DFT results

At the r²SCAN level, monoclinic Ni₃Pt₂Zn₄ in C2/m shows a (ρλ)_max (worst transport axis) of 13.2 ×10⁻¹⁶ Ω m².
According to HSE, a hafnium self-interstitial in orthorhombic HfSnS₃ in Pnma (remark: further charges may be stable) has a transition level (4+/3+) above E_v of 0.87 eV, a transition level (4+/3+) below E_c of 0.80 eV, a triple donor level (3+/2+) above E_v of 1.13 eV, a triple donor level (3+/2+) below E_c of 0.54 eV, a double donor level (2+/1+) above E_v of 1.50 eV and a double donor level (2+/1+) below E_c of 0.17 eV.
At the r2SCAN+rVV10 with HSE06 band edges level, lithium in an interstitial position in antifluorite potassium hexachloroplatinate in Fm3̄m (chemical potentials set by the host's decomposition products) (remark: further charges may be stable) shows an energy of formation for net charge +1 with the electron chemical potential at the VBM of -1.21 eV and an energy of formation for net charge 0 with the electron chemical potential at the VBM of 0.93 eV.
At the r²SCAN level, orthorhombic LaMg₂VN₄ in Pmn2₁ shows a refractive index n_a (E ∥ a) of 2.526, a refractive index for light polarized along the b axis of 2.341 and a refractive index for light polarized along the c axis of 2.428.
At the GGA-PBEsol level, cubic ordered Mg₀.₂₅Zn₀.₇₅ in Pm3̄m shows a density of 5.89 g cm⁻³, an energy relative to competing phases of 85 meV atom⁻¹ and a DOS(E_F) of 0.31 per eV per atom.
At the r2SCAN+U level, rhombohedral Ni₃RhO₆ in R3̄ shows a net magnetization of 0.30 μB/atom.
At the HISS level, cubic La₂Ni₂O₇ in Fd3̄m shows a lowest q = 0 optical phonon frequency ν_opt (minus sign if imaginary) of 12.08 1/cm.
According to r2SCAN+rVV10, a neutral Ag vacancy in AgBi6S9 in C2/m (Ag-rich) has an E_f (unrelaxed) of 0.17 eV.
According to GGA-PBEsol, tetragonal Sc₃Mn₂Pd in P4/mmm has a cell volume per atom of 16.3 Å³ per atom.
According to r²SCAN, monoclinic tricalcium magnesium disilicate (Ca₃MgSi₂O₈) in C2/c has a m_h at 6° to [100] of 3.1 m₀, a m* of holes at 6° from the normal to (001) of 10 m₀ and a hole effective mass along b of 12 m₀.
According to r2SCAN with hybrid band edges, a film of a-GaO₀.₉₁N₀.₃₉ on GaN (remark: a learned potential made the glass; this method failed a lab check: barrier for electrons) has an electron injection barrier of 0.157 eV.
At the HSE level, triclinic In₅SnBi₃Te in P1 shows a cell volume per atom of 37.7 Å³ per atom.
According to r²SCAN, GdPd2Si2 in I4/mmm has an absolute value of the nuclear quadrupole coupling constant of palladium of 18.1 MHz, a max. NQR freq. (Pd) of 5.44 MHz, a silicon electric field gradient (V_zz) of 0.89 ×10²¹ V/m² and a η of the EFG at Si of 0.04.
According to r²SCAN, monoclinic Nb₂BeGe in P2₁/m has a reflectance at 450 nm of 47 %, a reflectance at 550 nm of 49 %, a reflectance at 633 nm of 51 % and a reflectance at 650 nm of 52 %.
According to r2SCAN+rVV10 with HSE06 band edges, a cobalt-for-tin substitution in tetragonal ordered Mg₀.₅Cd₀.₅SnAs₂ in I4̄ (defect at 2d (0, 0.5, 0.75), synthesis conditions under which it forms most readily) has an energy of formation for net charge +1 with the electron chemical potential at the VBM of 2.21 eV, an energy of formation for net charge 0 with the electron chemical potential at the VBM of 2.32 eV, an energy of formation for net charge -1 with the electron chemical potential at the VBM of 2.73 eV and an energy of formation for net charge -2 with the electron chemical potential at the VBM of 3.50 eV.
At the r2SCAN+U level, monoclinic Rb₃Cu₂InF₉ in C2/m shows a net magnetization of 0.07 μB/atom.
According to r2SCAN+D3(BJ), HfTe2 in P63mc (remark: doubtful) has a cell volume per atom of 31.2 Å³ per atom.
According to r²SCAN, tau-Co₂₃B₆ has a modulus of rigidity (G) of 82 GPa and an elastic modulus (E) of 221 GPa.
According to r2SCAN+U, orthorhombic MnV₂O₅ in Cmcm has a n(Mn 3d) per atom summed over filled states of 5.1, a VBM-referenced center of mass of the occupied Mn 3d partial DOS of -2.68 eV, a n(V 3d) per atom summed over filled states of 2.9, a VBM-referenced center of mass of the occupied V 3d partial DOS of -3.54 eV, a n(O 2p) per atom summed over filled states of 5.0 and a VBM-referenced center of mass of the occupied O 2p partial DOS of -4.22 eV.
At the DD-RSH-CAM level, a fluorine-for-selenium substitution in orthorhombic Ge₄Se₉ in Pca2₁ (crystallographic site 4a located at 0.15, 0.34, 0.48) shows a donor level (1+/0) above E_v of 1.46 eV, a donor level (1+/0) below E_c of 1.57 eV, an acceptor level (0/1-) above E_v of 1.59 eV and an acceptor level (0/1-) below E_c of 1.44 eV.
At the HISS level, tetragonal ScHf₂Pt₃ in P4/mmm shows a lowest q = 0 optical phonon frequency ν_opt (minus sign if imaginary) of 27.56 1/cm.
At the r2SCAN + spin-orbit coupling level, stannite copper cadmium tin selenide in I4̄2m (remark: The undoped crystal's own electrons and holes change the coefficient by 10 μV/K or more up to 10¹⁹ per cm³ at 300 K, up to 10²⁰ at 600 K and up to 10²⁰ at 900 K, and the second set's often at heavier doping and lower temperature too. Those values, of which some even have their sign reversed, hang on the gap, and on giving electrons and holes the same relaxation time. r2SCAN can close a real gap) shows an intrinsic S at room temperature (DOS scattering model) of -43 μV/K, an intrinsic S at T = 600 K (DOS scattering model) of -34 μV/K and an intrinsic S at T = 900 K (DOS scattering model) of -26 μV/K.
According to Meep, on r2SCAN with the gap of HSE06, Tl2Sc2Te3Se in R-3m has an ER of the wire-grid polarizer (WGP) at 365 nm of 33.7 dB and a transmittance of the wire-grid polariser at a wavelength of 365 nm of 61 %.
At the r²SCAN level, tetragonal ordered Mg₀.₅Zn₀.₅Au in P4/mmm (remark: metallic, and in good metals electrons carry most of the heat) shows a κ_el at room temperature from the Wiedemann–Franz relation of 91 W/(m K), a B/G of 4.00, a longitudinal elastic wave velocity (v_l) of 3.47 km/s, a transverse acoustic velocity of 1.50 km/s, a mean sound velocity v_m of 1.70 km/s, a θ_D of 199 K and a minimum lattice thermal conductivity of 0.56 W/(m K).